| Formula | Space group | Theory | Mean Bader charge (Ag) [e] | Mean Bader charge (Co) [e] | Mean Bader charge (Se) [e] |
|---|---|---|---|---|---|
| monoclinic AgCoSe₂ | C2/m, no. 12 | DFT (r2SCAN) | 0.23 | 0.62 | -0.42 |